When tetragonal In3P2Sb (I4/mmm, no. 139) is calculated with vdW-DF2, the volume of the unit cell is 334.6 Å³, the number of formula units Z is 2 and the volume per atom is 27.88 Å³.

When trigonal CoCu2Al3 (P3m1, no. 156) is calculated with EAM (force field) (remark: doubtful: it relaxed to a cell whose proportions differ from the given one's by over 8%), the unit cell volume is 84.84 Å³ and the number of atoms in the cell is 6.

When cubic CaAgSb (F-43m, no. 216) is calculated with vdW-DF-cx, the volume of the unit cell is 305.7 Å³ and the number of formula units Z is 4.

We ran DFT (PBEsol) on hexagonal Cu3Ge (P63/mmc, no. 194) and found that its unit cell volume (Z = 2) is 97.82 Å³ and its volume per atom is 12.23 Å³.

We ran r²SCAN+rVV10 on MnIn24Si11S36 (P1) and found that its cell volume V (Z = 1) is 1796 Å³ and its volume per atom is 24.95 Å³.

We ran DFT-LDA on hexagonal Ti2Se (P63/mmc, no. 194) and found that its conventional cell volume is 98.85 Å³, its number of atoms in the cell is 6 and its volume per atom is 16.48 Å³.

We ran MACE-MPA-0 (machine-learned potential) on orthorhombic BaLaSi2 (Cmcm, no. 63) and found that its unit cell volume (16 atoms) is 459.3 Å³ and its volume per atom is 28.71 Å³.

When rhombohedral NbW3S8 (R-3m, no. 166) is calculated with rVV10, the cell volume (hexagonal axes, 36 atoms) is 685.7 Å³ and the volume per atom is 19.05 Å³.